Simulation summary

crystal & symmetry & functional & largest paramagnetic-state d-shell local moment at long times [Bohr magnetons] & highest instantaneous on-site magnetic moment of the d electrons [Bohr magnetons] & quasiparticle mass enhancement \\
\hline
In2AgAuNi & P3m1, trigonal & PBEsol+DMFT & 0.101 & 0.976 & 1.258 \\